KGaSiO4 in P31c by r2SCAN → calculated band gap Eg 4.7 eV
BaIr2Ga2B in P4/mmm by r2SCAN → elastic modulus c11 284 GPa, elastic modulus c12 71.8 GPa, elastic modulus c13 58.8 GPa, elastic modulus c33 77.7 GPa, elastic modulus c44 64.1 GPa, elastic modulus c66 7.9 GPa
Sr2ScHfAs4 in P2/m by r2SCAN+rVV10 → unscreened Drude plasma energy 2.91 eV, lowest unscreened intraband plasma energy over electric-field directions 2.23 eV, lowest plasmon energy ħω_pl 15.22 eV, solar absorptance of an opaque sample 62 %, visible transmittance T_vis at a film thickness of 10 nm 42 %, spectral width of the indefinite-permittivity range 0.00 eV
Ba2Ga2Ge2P in C2/m by r2SCAN → partial DOS of Ba 5d states at EF per eV and Ba atom 0.19, partial DOS of Ga 4s states at EF per eV and Ga atom 0.097, partial DOS of Ga 4p states at EF per eV and Ga atom 0.16, partial DOS of Ge 4s states at EF per eV and Ge atom 0.038, partial DOS of Ge 4p states at EF per eV and Ge atom 0.17, partial DOS of P 3p states at EF per eV and P atom 0.050